DFT results

At the PBEsol, harmonic level, SrCdBiH (space group P-3m1) (element: Sr) shows a PBEsol rms displacement of Sr along one axis at 298 K of 0.158 Å.